{"formula": "HfxZr1−xS3 (x = 0.233)", "sg": "P21/m, no. 11", "case": "substitutionally disordered alloy", "xc": "r²SCAN+rVV10", "mean nearest-neighbour Hf–S distance [angstrom]": 2.62, "mean nearest-neighbour Zr–S distance [angstrom]": 2.64}